Simulation summary

Formula	Symmetry	Case	Method	Remark	Maximum S²σ/τ at 300 K [×10¹⁰ W/(m K² s)]	Maximum S²σ/τ at 600 K [×10¹⁰ W/(m K² s)]	Maximum S²σ/τ at 900 K [×10¹⁰ W/(m K² s)]
barium scandium fluoride BaSc2F8	C2/m, No. 12	hole transport	r²SCAN + spin-orbit coupling	The holes are so heavy that they may hop rather than move in bands, which the calculation assumes	8.4	6.0	4.9